{"compound": "NbS4", "space_group": "C2/c", "system": "(010) facet, S termination above 2 S, from the bulk band edges", "method": "HSE", "VBM depth below vacuum [eV]": 4.93}
{"compound": "Li6TeO6", "space_group": "R-3", "system": "n-type carriers", "method": "HSE06+SOC", "S (300 K, doping 1e+18 cm⁻³) [uV/K]": -424, "S (300 K, doping 1e+19 cm⁻³) [uV/K]": -232, "S (300 K, doping 1e+20 cm⁻³) [uV/K]": -79}
{"compound": "CdNi2AsO6", "space_group": "P1", "method": "r2SCAN+U shifted to the HSE06 gap", "calculated optical absorption onset relative to E_g [eV]": 0.03, "E_onset (direct absorption, α = 10/μm) [eV]": 2.13, "optical absorption coefficient for vertical transitions at a wavelength of 589 nm [per μm]": 4.3, "photovoltaic efficiency limit of a 0.5 μm film from direct optical transitions [%]": 20.1}
{"compound": "hexagonal elpasolite Cs2NaAlF6", "space_group": "R-3m", "method": "r²SCAN", "conduction-band density-of-states effective mass [m₀]": 0.48, "effective DOS N_c (T = 300 K) [cm⁻³]": 8.2e+18, "spacing of the two lowest CBs [eV]": 1.17, "m*_DOS,h [m₀]": 27, "effective density of states in the valence band at 300 K [cm⁻³]": 3.5e+21, "energy separation ΔE to the next valence band [eV]": 0.03}
{"compound": "anatase TiO2", "system": "Al(Ti)-Mg(Ti) complex", "method": "HSE", "remark": "the host may rearrange around Al_Ti–Mg_Ti(0)", "magnetic moment (q = 0) [μ_B]": 1}
{"compound": "Y2Sc2CSb2", "space_group": "I4/mmm", "method": "r²SCAN", "V_zz at the Y nucleus [×10²¹ V/m²]": -8.86, "EFG asymmetry (Y)": 0.00, "V_zz at the Sc nucleus [×10²¹ V/m²]": -11.6, "EFG asymmetry (Sc)": 0.14, "magnitude of e²qQ/h at the Sc site [MHz]": 61.7, "highest nuclear quadrupole resonance frequency of scandium [MHz]": 13.2}
{"compound": "L12 VRh3", "method": "r²SCAN", "optical dielectric constant (real part, 633 nm)": -7.5, "Im(ε) at 633 nm": 76}
{"compound": "SrCaCr(PO4)2", "space_group": "P-1", "method": "r2SCAN+U", "shear modulus μ [GPa]": 32, "modulus of elasticity in tension [GPa]": 84}
{"compound": "In4S3", "space_group": "Pnnm", "system": "at T = 300 K", "method": "r2SCAN+rVV10", "frequency below which phonons contribute 50% of κ_L [cm⁻¹]": 23, "frequency below which phonons contribute 90% of κ_L [cm⁻¹]": 93}
{"compound": "Sr3LaCo4O12", "space_group": "Pm", "method": "r2SCAN+U", "electron effective mass along a [m₀]": 12}
{"compound": "Sc2Pt3CuSi4", "space_group": "P-4m2", "system": "point defect Co(Pt) (12-fold site), on 1 of 12 sublattice sites", "method": "TM", "remark": "doubtful: it includes the strain energy of another functional's geometry", "energy of substitution [eV]": 0.83}
{"compound": "Hf2MnRh", "space_group": "P4/mmm", "system": "[110] axis strained uniaxially by -1.6%", "method": "HSE", "average volume per atom [A^3/atom]": 16.2}
{"compound": "Cu5Ti6Ta6O29(OH)", "space_group": "P1", "method": "r²SCAN", "shear modulus μ [GPa]": 34, "modulus of elasticity in tension [GPa]": 86}
{"compound": "monoclinic Cu2SiS3", "method": "r²SCAN", "a-axis lattice thermal conductivity at 300 K (r2SCAN, phonon BTE) [W/(m K)]": 4.90, "lattice thermal conductivity along the b axis at 300 K (BTE, r2SCAN) [W/(m K)]": 4.23, "r2SCAN BTE lattice thermal conductivity along c at 300 K [W/(m K)]": 4.70, "phonon mean free path at 50% cumulative lattice thermal conductivity at 300 K (BTE, r2SCAN) [nm]": 122.5, "average lattice thermal conductivity κ_L at 300 K without isotope scattering (Boltzmann transport equation, r2SCAN) [W/(m K)]": 4.56, "Γ_4ph/Γ_total of heat-carrying phonons (r2SCAN, 300 K) [%]": 13.23, "measured": "thermal conductivity = 1.2 W/(m K) (low-temperature allotrope, polycrystal, 298 K)"}
{"compound": "Li6FeO4", "space_group": "P42/nmc", "method": "r2SCAN+U", "average electron effective mass [m₀]": 0.64}
{"compound": "Ce6MnSi2S14", "space_group": "P3", "method": "r²SCAN", "effective mass of conduction electrons within the a–b plane [m₀]": 20, "electron effective mass along [001] [m₀]": 13}
{"compound": "KTl3Br6", "space_group": "P21/c", "method": "r2SCAN+rVV10", "average volume per atom [A^3/atom]": 33.7}
{"compound": "ScHf2As3", "space_group": "C2/m", "method": "r²SCAN", "resistivity–mean free path product along the worst axis [×10⁻¹⁶ Ω m²]": 35.9}
{"compound": "InGa8Al2", "space_group": "C2/m", "method": "r²SCAN", "E_f [eV atom⁻¹]": 0.11}
{"compound": "InGaAlSb3", "space_group": "Cm", "system": "[001] axis strained uniaxially by -1.5%", "method": "GW (G0W0@r2SCAN)", "remark": "doubtful: the k-mesh, or the interpolation on it, may be too coarse", "calculated direct band gap [eV]": 1.139}
{"compound": "La6Sb3P2Te", "space_group": "C2/m", "method": "r2SCAN+rVV10", "wavelength of the dip in R(λ) [nm]": 580, "reflectivity at the dip wavelength [%]": 32}
{"compound": "ScGa(BO3)2", "space_group": "R-3", "method": "r²SCAN", "bulk modulus divided by modulus of rigidity": 1.94, "longitudinal speed of sound [km/s]": 8.89, "sound velocity v_T (shear mode) [km/s]": 4.91, "Debye sound velocity v_D [km/s]": 5.48, "Debye temp. [K]": 776, "minimum lattice thermal conductivity κ_min [W/(m K)]": 2.4}
{"compound": "CoSb2O6", "space_group": "P-31m", "system": "at T = 300 K", "method": "r2SCAN+U", "lattice contribution to the thermal conductivity parallel to a [W/(m K)]": 14, "lattice thermal conductivity κ_l in the b direction [W/(m K)]": 14, "LTC along the c-axis [W/(m K)]": 9.3}
{"compound": "Mg2AgIn8", "space_group": "P4/mmm", "method": "r²SCAN", "Drude plasma energy ħΩ_p [eV]": 7.54, "√⟨v_F²⟩ [×10⁵ m/s]": 11.5, "ρλ [×10⁻¹⁶ Ω m²]": 10.4, "lowest free-carrier plasma energy [eV]": 7.19, "maximum plasma frequency [eV]": 7.71, "ρλ product along the best axis [×10⁻¹⁶ Ω m²]": 10.1}